Computed values

According to r2SCAN+U and PBEsol+U, MgMnZrS4 [Imma] has a static ε_r of 23.7.

According to r2SCAN+U shifted to the HSE06 gap, monoclinic lead actinium cobalt oxide (PbAc2CoO6) [P21/c, monoclinic] has a refractive index (589 nm, 19° from c) of 2.31, a principal refractive index at 589 nm (37° from b) of 2.31 and a refractive index at 589 nm for light polarized at 35° to a of 2.32.

According to r2SCAN+rVV10, the (100) surface of β-SeO2 [Pmc21] has an E_surf of 0.43 J/m^2.

At the HSE06 level, cubic Pd7Cu intermetallic [Fm-3m, cubic] shows a cell volume per atom of 14.6 Å^3/atom.